The (001) surface plane of GaCo8 [I4/mmm] (film thickness 5.2 Å) was studied in HSE06 hybrid DFT (remark: doubtful: the cells may be in different spin or electronic states, so their differences needn't come from the stated change), where its WF equals 4.2 eV.
Within HSE06 with spin–orbit coupling, In0.3125Al0.4375Ga0.25P/GaAs on GaAs(001) is found to have a CBO (GaAs − In0.3125Al0.4375Ga0.25P) of -0.0756 eV, a VBO (In0.3125Al0.4375Ga0.25P − GaAs) of -0.678 eV, a theoretical energy gap of In0.3125Al0.4375Ga0.25P of 2.06 eV and a theoretical energy gap of GaAs of 1.30 eV.
Within r2SCAN with spin–orbit coupling, holes in the valence band of MgCa2AsP [Cmc21] is found to have a maximum power factor per unit relaxation time (PF/τ) at 300 K of 7.8 ×10¹⁰ W/(m K² s), a maximum power factor per unit relaxation time (PF/τ) at 600 K of 25 ×10¹⁰ W/(m K² s) and a maximum power factor per unit relaxation time (PF/τ) at 900 K of 43 ×10¹⁰ W/(m K² s).
CuZrHf [Cmcm] was studied in r2SCAN meta-GGA, where its color coordinate L* equals 78, its a* (CIELAB colour) equals 3, its CIE b* equals -7 and its CIELAB chroma C* equals 7.